Calculated properties

We ran GGA-PBEsol on Ti₂W₂C₃ (space group #12) and found that its unit-cell volume is 155.0 Å³ and its number of formula units Z is 2. We ran r²SCAN on Sr₁₀(O₂)(PO₄)₆ (space group #147) and found that its cell volume V is 592.6 Å³, its number of formula units Z is 1 and its volume per atom is 14.11 Å³. We ran PBEsol+D3 on wurtzite InP (space group #186) and found that its volume of the unit cell is 101.7 Å³ and its number of formula units Z is 2. We ran GGA-PBEsol on rhombohedral NiLa₂MnO₆ and found that its cell volume V (hexagonal axes, Z = 3) is 337.7 Å³ and its volume per atom is 11.26 Å³. When HgZnSSe (space group #160) is calculated with PET-OMAD-S (machine-learned potential), the cell volume (hexagonal axes) is 285.1 Å³ and the number of formula units Z is 3. When Al₃Si₂P₃ (space group #160) is calculated with r²SCAN, the unit-cell volume (hexagonal axes) is 494.6 Å³ and the number of atoms in the cell is 24. When Ti₂Nb₇MoTe₁₂S₄ (space group #187) is calculated with r²SCAN, the unit-cell volume (Z = 1) is 649.2 Å³ and the volume per atom is 24.97 Å³. When InAl₂Ga₂P₃As₂ (space group #8) is calculated with r²SCAN, the unit cell volume is 446.6 Å³ and the number of atoms in the cell is 20. We ran r²SCAN on Ni₆Zn₅Al (space group #10) and found that its unit cell volume is 139.1 Å³ and its number of formula units Z is 1. When PbMg₇Hg₈O₁₆ (space group #12) is calculated with GGA-PBEsol, the conventional cell volume is 897.3 Å³, the number of formula units Z is 2 and the volume per atom is 14.02 Å³. When LuLaSn6 (space group P4/mmm) is calculated with PBE+D3, the cell volume V (8 atoms) is 213.7 Å³ and the volume per atom is 26.71 Å³. When B11 ZrAg (space group P4/nmm) is calculated with PET-OMAD-S (machine-learned potential), the volume of the unit cell (4 atoms) is 77.43 Å³. When InSn₂Te₄ (space group #166) is calculated with r²SCAN+rVV10, the cell volume V (hexagonal axes, 21 atoms) is 664.2 Å³ and the volume per atom is 31.63 Å³. When trirutile-type NiSb₂O₆ is calculated with HSE, the unit cell volume (Z = 2) is 199.8 Å³. We ran MACE-MPA-0 (machine-learned potential) on Cd₅MgS₃Se₃ (space group #156) and found that its unit cell volume is 332.5 Å³ and its number of atoms in the cell is 12. We ran PET-OMAD-S (machine-learned potential) on KInS₂ (space group #160) and found that its unit cell volume (hexagonal axes, Z = 3) is 282.5 Å³. We ran GGA-PBE on NdAlSi (space group I41md) and found that its unit cell volume is 260.8 Å³ and its number of atoms in the cell is 12. We ran GGA-PBEsol on Sc2SiTe (space group R-3m) and found that its unit cell volume (hexagonal axes) is 265.8 Å³ and its number of atoms in the cell is 12. We ran PBEsol+D3 on GaAs (space group #36) and found that its volume of the conventional unit cell is 182.4 Å³ and its number of formula units Z is 4. When Ag₃Cu₂NiSn₂ (space group #160) is calculated with LDA, the unit cell volume (hexagonal axes) is 371.6 Å³ and the number of atoms in the cell is 24. When LuCuZnSe₃ (space group #160) is calculated with r²SCAN, the cell volume V (hexagonal axes) is 404.3 Å³ and the number of formula units Z is 3. When Au2S (space group Pn-3m) is calculated with r²SCAN, the conventional cell volume (Z = 2) is 146.9 Å³. When Ag₂CdSiSe₄ (space group #121) is calculated with PBE0, the volume of the conventional unit cell (16 atoms) is 413.5 Å³ and the volume per atom is 25.84 Å³. When WNb (space group #67) is calculated with PET-OMAD-S (machine-learned potential), the cell volume V is 132.5 Å³ and the number of atoms in the cell is 8. We ran rev-vdW-DF2 on PtTa₂Te₆ (space group #12) and found that its unit cell volume is 487.4 Å³ and its number of formula units Z is 2. We ran r²SCAN on Sm₂FeRh₅B₂ (space group #127) and found that its unit cell volume is 290.0 Å³ and its number of formula units Z is 2. We ran PET-OMat-S+D3(BJ) (machine-learned potential) on BaMg2P2O8 (space group R-3) and found that its unit cell volume (hexagonal axes, Z = 3) is 474.2 Å³ and its volume per atom is 12.16 Å³. We ran SOGGA on SrMgZn₂Ge₂ (space group #164) and found that its volume of the unit cell (Z = 1) is 119.5 Å³. When Nd₂PdPtO₅ (space group #76) is calculated with r²SCAN, the volume of the conventional unit cell (36 atoms) is 488.2 Å³. We ran r²SCAN on YCo₃Ga₂ (space group #189) and found that its unit-cell volume is 270.4 Å³, its number of atoms in the cell is 18 and its volume per atom is 15.02 Å³. We ran r²SCAN on Ni3IrO6 (space group R3) and found that its unit cell volume (hexagonal axes, 30 atoms) is 291.3 Å³. When Hf₃Zr₃Ge₂O₁₆ (space group #5) is calculated with MACE-MPA-0+D3(BJ) (machine-learned potential), the unit cell volume is 528.6 Å³, the number of formula units Z is 2 and the volume per atom is 11.01 Å³.